When vacancy-assisted diffusion of substitutional N on O sites in rhombohedral lithium metatantalate (1+ charge state) is calculated with r2SCAN (remark: this method missed its lab check), the hopping barrier within the (0 0 1) plane is 1.85 eV.